First-principles data

compound  symmetry  method  result
MoV4  P-1  SG4  volume of the unit cell (5 atoms) 67.38 Å³
Ba<sub>2</sub>CdAs<sub>2</sub>  No. 72  GGA-PBEsol  unit cell volume (20 atoms) 635.8 Å³
InSeBr  P21/c  r²SCAN+rVV10  volume of the unit cell 341.9 Å³; number of atoms in the cell 12; volume per atom 28.49 Å³
Ca<sub>4</sub>Cd<sub>2</sub>In<sub>2</sub>Te  No. 139  GGA-PBE  volume of the conventional unit cell 516.4 Å³; number of formula units Z 2
Pd<sub>4</sub>Sn  No. 87  r²SCAN  cell volume (Z = 2) 157.6 Å³
Sc2RuAg2  I4/mmm  GGA-PBEsol  cell volume V 172.0 Å³; number of formula units Z 2; volume per atom 17.20 Å³
ZnMn<sub>2</sub>TaON<sub>3</sub>  No. 8  HSE  unit cell volume (16 atoms) 208.2 Å³
BaMgS<sub>2</sub>  No. 59  PET-MAD-S 1.6 (machine-learned potential)  cell volume V 204.4 Å³; number of atoms in the cell 8
PtCu  No. 194  GGA-PBEsol  unit cell volume 53.47 Å³; number of atoms in the cell 4
Ga<sub>2</sub>In<sub>3</sub>N<sub>5</sub>  No. 12  HSE  unit cell volume 226.3 Å³; number of formula units Z 2
PbCdSSe  No. 166  GGA-PBEsol  cell volume V (hexagonal axes) 572.1 Å³; number of atoms in the cell 24
AuAg<sub>6</sub>In<sub>2</sub>  No. 12  r²SCAN+SOC  volume of the conventional unit cell (18 atoms) 327.9 Å³
Cu<sub>3</sub>TaSe<sub>4</sub>  No. 215  GGA-PBEsol  unit cell volume (Z = 1) 175.8 Å³
(C<sub>4</sub>H<sub>8</sub>S<sub>2</sub>)(Br<sub>2</sub>)  No. 2  r²SCAN+D4  unit cell volume (16 atoms) 210.4 Å³
Pd<sub>5</sub>IrTe<sub>4</sub>  No. 5  r²SCAN  cell volume (20 atoms) 425.6 Å³
Ba<sub>2</sub>SrAu  No. 38  r²SCAN+SOC  volume of the conventional unit cell 382.9 Å³; number of formula units Z 2
TaRu3Al2  P4/mmm  PET-MAD-S 1.6 (machine-learned potential)  volume of the unit cell 85.22 Å³; number of atoms in the cell 6
B1 NaH  -  r²SCAN+rVV10  volume of the unit cell 109.0 Å³; number of atoms in the cell 8; volume per atom 13.63 Å³
NiCuPb<sub>2</sub>  No. 164  PET-OMat-S (machine-learned potential)  conventional cell volume (Z = 1) 80.37 Å³
K<sub>2</sub>Mg<sub>3</sub>SiP<sub>4</sub>  No. 21  HSE  unit cell volume 489.4 Å³; number of formula units Z 2
TiFeH<sub>3</sub>  No. 99  r²SCAN  unit-cell volume (Z = 1) 34.95 Å³
BaMg<sub>4</sub>La  No. 216  HSE  unit cell volume (Z = 4) 746.6 Å³
CaAg<sub>2</sub>Te<sub>2</sub>  No. 164  PET-OMat-S (machine-learned potential)  unit cell volume 140.0 Å³; number of formula units Z 1
TiMo  No. 65  AM05  volume of the unit cell 61.94 Å³; number of atoms in the cell 4